First-principles data

formula  symmetry  theory  remark  total spin moment per formula unit [μB]
Ni$_5$Cu$_2$  C2/m  DFT-PBEsol  other calculations of this phase find no net moment  2.34
MgCdFe$_4$O$_8$  F$\bar{4}$3m  r²SCAN+U  -  0.00
CuMn$_2$Br$_6$  Ibam  r²SCAN+U+rVV10  -  0.00
LiAlO$_2$  P3m1  DFT-r2SCAN  -  0.00